r2SCAN, against HSE06's band edges predicts that the Na interstitial in ilmenite-type zinc metatitanate (R-3) has a donor level below the CBM of 0.83 eV and an energy separation between the deepest defect level and the nearest band edge of 0.83 eV.
r2SCAN, against HSE06's band edges gives Ni on the Si site in tetragonal silicon(IV) sulfide (I-42d) a donor level below the CBM of 3.69 eV, an acceptor transition level relative to the valence band maximum of 1.38 eV and an energy separation between the deepest defect level and the nearest band edge of 1.63 eV.
r2SCAN, against HSE06's band edges gives Fe on Si's site in keatite (SiO2) (P43212) a donor level below the CBM of 6.64 eV, an acceptor transition level relative to the valence band maximum of 2.75 eV and an energy separation between the deepest defect level and the nearest band edge of 2.75 eV.
r2SCAN+rVV10, against HSE06's band edges predicts that Mg on Al's site in AgMg2AlTe4 (I-42m) has a donor level below the CBM of 2.50 eV, an acceptor transition level relative to the valence band maximum of 0.18 eV and an energy separation between the deepest defect level and the nearest band edge of 0.18 eV.
r2SCAN, against HSE06's band edges predicts that Cu on the Al site in Ca11Al14O32 (C2) has a donor level below the CBM of 4.21 eV, an acceptor transition level relative to the valence band maximum of 2.54 eV and an energy separation between the deepest defect level and the nearest band edge of 2.36 eV.
a hydrogen-like model (on r2SCAN+rVV10's band mass) predicts that Cl on the S site in Bi3O2S3 (I4/mmm) (remark: a hydrogen-like estimate) has a donor level below the CBM of 0.00 eV and an energy separation between the deepest defect level and the nearest band edge of 0.00 eV.
r2SCAN, against HSE06's band edges predicts that Sc on Ti's site in Sr2Ti3O8 (C2/m) has a donor level below the CBM of 3.54 eV, an acceptor transition level relative to the valence band maximum of 1.05 eV and an energy separation between the deepest defect level and the nearest band edge of 1.05 eV.
a hydrogen-like model (on r2SCAN's band mass) gives the Cu interstitial in Y2ScN3 (P-3m1) (remark: a hydrogen-like estimate) a donor level below the CBM of 0.00 eV and an energy separation between the deepest defect level and the nearest band edge of 0.00 eV.